DFT results

DFT (r2SCAN) gives La₂MgGe₂ (P4/mbm, No. 127) an average vacancy-set energy of 1.97 eV.
DFT (r2SCAN) predicts that Si on Hf's site next to Ta on Hf's site in HfZrO4 (Pc) (an ordered alloy) (remark: some electrons of Si_Hf–Ta_Hf(-4) may be the host's own; Si_Hf–Ta_Hf(-4) may not be converged) has a metastable charge-state transition level (3−/4−) referenced to the VBM of 4.50 eV.
DFT (r2SCAN) gives a (011̄2)-oriented Ba₄Mn₃ScO₁₂ surface (R3̄m, No. 166) (BaO termination above Ba) a surface energy γ of 1.0 J/m2.
r2SCAN+rVV10 with HSE06 band edges predicts that a film of Sr₃V₂O₈(0001) (R3̄m) on AlInP₂(100) (P4̄m2) [zincblende (110)] has a valence band lineup (Sr₃V₂O₈ measured from AlInP₂) of -2.44 eV and a conduction band lineup (Sr₃V₂O₈ measured from AlInP₂) of 0.605 eV.
r2SCAN+SOC gives BaAg₂SiTeS₃ (Cm, No. 8) a spin splitting of the valence band of 0.00 meV, a valence-band spin-splitting coefficient α of 0.15 eV Å and a conduction band spin-splitting energy of 0.00 meV.
DFT (r2SCAN) gives SrAuIn (P1̄, No. 2) a DOS within ~0.4 eV of EF of 0.507 states/eV per atom and a highest Γ-point phonon frequency of the simulation cell of 142.6 cm-1.
DFT (r2SCAN) gives CrCo3 (P63/mmc) a DOS within ~0.4 eV of EF of 1.541 states/eV per atom, an electron spin polarization in an energy window around EF of -6.96 % and a maximum site-projected spin moment of 1.966 μ_B.
MACE-MPA-0 (machine-learned potential) gives Li2Sc2STe3 (C2) a lowest optical-branch frequency at the BZ center (negative for an imaginary mode) of 47.58 cm-1.
r2SCAN+U shifted to the HSE06 gap gives MgMnSnO4 (Imma) an index of refraction along a at a wavelength of 589 nm of 1.88, a refractive index nb at 589 nm of 1.91 and a refractive index nc at 589 nm of 1.92.
r2SCAN+U predicts that LiNiP₄O₁₂ (Cc, No. 9) has a formation enthalpy of -2.2 eV/atom.
DFT (r2SCAN) predicts that K₃MnO₃ (P2₁/c, No. 14) has a minimum optical vibrational frequency of 57 cm-1.
DFT (r2SCAN) gives Pd₂AuCu₃ (P4/mmm, No. 123) a formation enthalpy of -0.1 eV/atom.